Computed values

* VIr2Pd (Amm2): r2SCAN electron occupation of the 3d subshell per vanadium atom 3.8, occupied V 3d band center relative to the Fermi level -2.51 eV, electron occupation of the 5d subshell per iridium atom 7.9, occupied Ir 5d band center relative to the Fermi level -3.70 eV, electron occupation of the 4d subshell per palladium atom 9.1, occupied Pd 4d band center relative to the Fermi level -4.04 eV
* SrCoTeO<sub>5</sub> (C2/c, #15): r2SCAN+U shifted to the HSE06 gap n<sub>∞</sub> 1.89, high-frequency dielectric constant 3.57, index of refraction at 589 nm 1.94, optical birefringence (λ → ∞) 0.053, birefringence value (Δn) at λ = 589 nm 0.060, Abbe's number 25
* Ca(HSeO<sub>3</sub>)<sub>2</sub>·H<sub>2</sub>O (P-1, #2), conduction-band electrons: HSE06+SOC Seebeck coefficient (1e+18 cm⁻³ doping, 600 K) -668 μV K⁻¹, Seebeck coefficient (1e+19 cm⁻³ doping, 600 K) -470 μV K⁻¹, Seebeck coefficient (1e+20 cm⁻³ doping, 600 K) -273 μV K⁻¹, Seebeck coefficient (1e+21 cm⁻³ doping, 600 K) -93 μV K⁻¹
* PaOBr<sub>3</sub> (C2/m, #12), temperature: 300 K: r2SCAN+rVV10 lattice thermal conductivity κ<sub>L</sub> of an individual 100 nm crystallite along the a axis 0.27 W m⁻¹ K⁻¹, intragranular κ<sub>lat</sub> along the b axis (grain size 100 nm) 2.8 W m⁻¹ K⁻¹, c-axis lattice thermal conductivity of a single 100 nm grain 0.28 W m⁻¹ K⁻¹